crystal	symmetry	theory	result
Ca2SnSbO6	P21/m	DFT (r2SCAN)	field gradient Vzz (Sn) 2.25 ×10²¹ V/m²; field gradient's asymmetry (Sn) 0.62; field gradient Vzz (Sb) -1.93 ×10²¹ V/m²; field gradient's asymmetry (Sb) 0.81; quadrupole coupling size (Sb) 25.4 MHz; highest NQR line (Sb) 6.92 MHz
SrZnF4	P21/c	DFT (r2SCAN)	field gradient Vzz (Sr) -6.94 ×10²¹ V/m²; field gradient's asymmetry (Sr) 0.95; quadrupole coupling size (Sr) 51.2 MHz; highest NQR line (Sr) 7.87 MHz; field gradient Vzz (Zn) -7.24 ×10²¹ V/m²; field gradient's asymmetry (Zn) 0.91
UMnNaSe4	Imma, No. 74	r²SCAN+rVV10	field gradient Vzz (Na) -1.04 ×10²¹ V/m²; field gradient's asymmetry (Na) 0.04; quadrupole coupling size (Na) 2.62 MHz; highest NQR line (Na) 1.31 MHz; field gradient Vzz (Mn) 2.23 ×10²¹ V/m²; field gradient's asymmetry (Mn) 0.89
Sr2Li2AsP	P-6m2, No. 187	DFT (r2SCAN)	field gradient Vzz (Sr) -1.47 ×10²¹ V/m²; field gradient's asymmetry (Sr) 0.00; quadrupole coupling size (Sr) 10.9 MHz; highest NQR line (Sr) 1.81 MHz; field gradient Vzz (As) 4.00 ×10²¹ V/m²; field gradient's asymmetry (As) 0.00
Ga2AgCuPo2Se2	C2, No. 5	r²SCAN+rVV10	field gradient Vzz (Po) -65.3 ×10²¹ V/m²; field gradient's asymmetry (Po) 0.68; field gradient Vzz (Se) -18.0 ×10²¹ V/m²; field gradient's asymmetry (Se) 0.63
Nb2CS2	R-3m	r²SCAN+rVV10	field gradient Vzz (S) -2.54 ×10²¹ V/m²; field gradient's asymmetry (S) 0.00; quadrupole coupling size (S) 4.26 MHz; highest NQR line (S) 2.13 MHz
Ni13La3B2	P6/mmm, No. 191	DFT (r2SCAN)	field gradient Vzz (B) -0.44 ×10²¹ V/m²; field gradient's asymmetry (B) 0.00; quadrupole coupling size (B) 0.434 MHz; highest NQR line (B) 0.217 MHz
LaAtBr	Cmcm	r²SCAN+rVV10	field gradient Vzz (Br) -3.93 ×10²¹ V/m²; field gradient's asymmetry (Br) 0.01; quadrupole coupling size (Br) 29.4 MHz; highest NQR line (Br) 14.7 MHz
BiAu2Na4P	Amm2, No. 38	DFT (r2SCAN)	field gradient Vzz (Bi) -30.2 ×10²¹ V/m²; field gradient's asymmetry (Bi) 0.90; quadrupole coupling size (Bi) 308 MHz; highest NQR line (Bi) 47.7 MHz; field gradient Vzz (P) -3.62 ×10²¹ V/m²; field gradient's asymmetry (P) 0.37
InSeS	P21/c	r²SCAN+rVV10	field gradient Vzz (In) 10.2 ×10²¹ V/m²; field gradient's asymmetry (In) 0.17; quadrupole coupling size (In) 190 MHz; highest NQR line (In) 31.6 MHz; field gradient Vzz (Se) 46.0 ×10²¹ V/m²; field gradient's asymmetry (Se) 0.08
AmKRb2Cl6	R-3m, No. 166	r²SCAN+rVV10	field gradient Vzz (Rb) -0.196 ×10²¹ V/m²; field gradient's asymmetry (Rb) 0.00; quadrupole coupling size (Rb) 0.633 MHz; highest NQR line (Rb) 0.317 MHz; field gradient Vzz (K) -1.72 ×10²¹ V/m²; field gradient's asymmetry (K) 0.00
Ir2Ni2Co3	C2/m, No. 12	DFT (r2SCAN)	field gradient Vzz (Ni) -0.95 ×10²¹ V/m²; field gradient's asymmetry (Ni) 0.93; quadrupole coupling size (Ni) 3.71 MHz; highest NQR line (Ni) 2.10 MHz
Mg2ZrIn3	Cmmm	DFT (r2SCAN)	field gradient Vzz (Mg) -0.59 ×10²¹ V/m²; field gradient's asymmetry (Mg) 0.79; quadrupole coupling size (Mg) 2.85 MHz; highest NQR line (Mg) 0.780 MHz; field gradient Vzz (Zr) -2.27 ×10²¹ V/m²; field gradient's asymmetry (Zr) 0.62
Cu2Pd2ZrHf2As4	Pm, No. 6	DFT (r2SCAN)	field gradient Vzz (Zr) -1.88 ×10²¹ V/m²; field gradient's asymmetry (Zr) 0.30; quadrupole coupling size (Zr) 8.02 MHz; highest NQR line (Zr) 2.37 MHz
RuEuGe	P4/nmm, No. 129	DFT (r2SCAN)	field gradient Vzz (Eu) -4.97 ×10²¹ V/m²; field gradient's asymmetry (Eu) 0.00; quadrupole coupling size (Eu) 108 MHz; highest NQR line (Eu) 32.5 MHz; field gradient Vzz (Ru) 7.18 ×10²¹ V/m²; field gradient's asymmetry (Ru) 0.00
scandium sesquitelluride	P-31c, No. 163	r²SCAN+rVV10	field gradient Vzz (Te) -5.33 ×10²¹ V/m²; field gradient's asymmetry (Te) 0.80
RuK4H6	R-3c, No. 167	DFT (r2SCAN)	field gradient Vzz (Ru) 0.083 ×10²¹ V/m²; field gradient's asymmetry (Ru) 0.00; quadrupole coupling size (Ru) 0.924 MHz; highest NQR line (Ru) 0.277 MHz; field gradient Vzz (H) 0.77 ×10²¹ V/m²; field gradient's asymmetry (H) 0.07
ZnRh3W2	P4/mmm, No. 123	DFT (r2SCAN)	field gradient Vzz (W) 5.25 ×10²¹ V/m²; field gradient's asymmetry (W) 0.00; field gradient Vzz (Zn) 0.45 ×10²¹ V/m²; field gradient's asymmetry (Zn) 0.00; quadrupole coupling size (Zn) 1.31 MHz; highest NQR line (Zn) 0.394 MHz
Cu2Pt5Y3	P4/mbm, No. 127	DFT (r2SCAN)	field gradient Vzz (Cu) -4.70 ×10²¹ V/m²; field gradient's asymmetry (Cu) 0.17; quadrupole coupling size (Cu) 25.0 MHz; highest NQR line (Cu) 12.6 MHz
Co2Fe3VP6O24	P1, No. 1	r²SCAN+U	field gradient Vzz (V) 0.73 ×10²¹ V/m²; field gradient's asymmetry (V) 0.70; quadrupole coupling size (V) 0.923 MHz; highest NQR line (V) 0.187 MHz
TcThBa2O6	Fm-3m, No. 225	DFT (r2SCAN)	field gradient Vzz (Ba) 0.038 ×10²¹ V/m²; field gradient's asymmetry (Ba) 0.00; quadrupole coupling size (Ba) 0.217 MHz; highest NQR line (Ba) 0.109 MHz; field gradient Vzz (Th) -0.061 ×10²¹ V/m²; field gradient's asymmetry (Th) 0.00
YInO3	Pnma	DFT (r2SCAN)	field gradient Vzz (Y) -11.0 ×10²¹ V/m²; field gradient's asymmetry (Y) 0.78; field gradient Vzz (In) 5.46 ×10²¹ V/m²; field gradient's asymmetry (In) 0.62; quadrupole coupling size (In) 102 MHz; highest NQR line (In) 16.4 MHz
RhCrAs	P-62m, No. 189	DFT (r2SCAN)	field gradient Vzz (Cr) -1.23 ×10²¹ V/m²; field gradient's asymmetry (Cr) 0.20; quadrupole coupling size (Cr) 4.46 MHz; highest NQR line (Cr) 2.24 MHz; field gradient Vzz (Rh) 2.93 ×10²¹ V/m²; field gradient's asymmetry (Rh) 0.36
YNiBN	P4/nmm	DFT (r2SCAN)	field gradient Vzz (Y) -2.92 ×10²¹ V/m²; field gradient's asymmetry (Y) 0.00; field gradient Vzz (B) -1.43 ×10²¹ V/m²; field gradient's asymmetry (B) 0.00; quadrupole coupling size (B) 1.40 MHz; highest NQR line (B) 0.700 MHz